formula  symmetry  method  energy separation between the two highest valence bands [eV]
lisitsynite (KSi$_{2}$BO$_{6}$)  -  DFT-r2SCAN  0.00
PbBAsO5  P31  DFT-r2SCAN  0.17
Cd1 Ge1 Na2 S4  I$\bar{4}$, #82  r2SCAN+rVV10  0.33
SrI2  Pbca  r2SCAN+rVV10  0.00
I3 Re1  P2$_{1}$/m, #11  r2SCAN+rVV10  0.00
Mg1 Se1  P6$_{3}$/m, #176  r2SCAN+rVV10  0.00
Br6 Cd1 Sn1 Tl2  R3, #146  r2SCAN+rVV10  0.95
O2 Pt1  R$\bar{3}$m, #166  r2SCAN+rVV10  1.37
In2 P2 Sr1  R$\bar{3}$m, #166  r2SCAN+rVV10  1.06
Ag1 Cl5 K1 Sc1  C2/c, #15  r2SCAN+rVV10  0.04
CsHgBr2  I-42m  r2SCAN+rVV10  1.19
F6 Ga1 Pb1 Rb1  P312, #149  DFT-r2SCAN  1.42